First-principles data

## Mg2Cd2Te3Se [C2]
DD-r2SCANH with spin-orbit coupling results
excess of the least direct gap over the band gap by DD-r2SCANH: 0.00 eV

## orthorhombic ordered Mg0.6Hg0.4Se [Cmc21, No. 36]
DD-r2SCANH with spin-orbit coupling results
excess of the least direct gap over the band gap by DD-r2SCANH: 0.00 eV